DFT results

[DFT (r2SCAN)] Pd2 Si1 Sr2 [Fdd2]: D(EF) = 0.12 per eV per atom
[r²SCAN+rVV10] Ba3 Sb4 Tl4 [Immm]: D(EF) = 0.18 per eV per atom
[DFT (r2SCAN)] Rh6 Sn1 Tc1 [P4/mmm]: D(EF) = 0.65 per eV per atom
[r²SCAN+rVV10] Ba2 Bi4 In2 Sn1 [C2/m]: D(EF) = 0.41 per eV per atom
[r²SCAN+rVV10] Bi2 Ca6 Pd1 [P-62m]: D(EF) = 0.45 per eV per atom
[DFT (r2SCAN)] Ce2BeSiC [P21/m]: D(EF) = 1.08 per eV per atom
[DFT (r2SCAN)] Ir2 La1 Sn2 [I4/mmm]: D(EF) = 0.68 per eV per atom
[DFT (r2SCAN)] Ir2 Mn1 Ta1 [I4/mmm]: D(EF) = 0.26 per eV per atom
[DFT (r2SCAN)] SrLaRh2N2 [P-4m2]: D(EF) = 0.32 per eV per atom
[r²SCAN+rVV10] Bi4 Pd3 Sr2 [Fmmm]: D(EF) = 0.46 per eV per atom
[DFT (r2SCAN)] Au4 Ca1 Sr1 Zn2 [R-3m]: D(EF) = 0.40 per eV per atom
[DFT (r2SCAN)] BaN2 [I4/mmm]: D(EF) = 0.086 per eV per atom
[DFT (r2SCAN)] La3Pd2Pt2Ge4 [Immm]: D(EF) = 0.63 per eV per atom
[DFT (r2SCAN)] SrYbZn2O2S2 [P3m1]: D(EF) = 0.23 per eV per atom
[r²SCAN+rVV10] Ba1 Sb3 Sr3 [P213]: D(EF) = 0.91 per eV per atom
[DFT (r2SCAN)] As2 Be1 Sr1 [Fmm2]: D(EF) = 0.008 per eV per atom